Compound & Symmetry & Method & Result \\
\hline
perovskite PrMnO3 & - & r2SCAN+U & energy above hull 0.0 meV/atom; states at Fermi level 0.03 per eV per atom; unenhanced Sommerfeld coefficient 0.40 mJ/(mol K²); density 6.63 g/cm³; net moment without 4f moments 4 μB per formula unit \\
monoclinic HfZrFe & C2/m, monoclinic & r²SCAN & energy above hull 148 meV/atom; cohesive energy 5.57 eV/atom; states at Fermi level 0.73 per eV per atom; unenhanced Sommerfeld coefficient 5.19 mJ/(mol K²); density 9.61 g/cm³; formation energy with spin-orbit coupling -0.001 eV/atom \\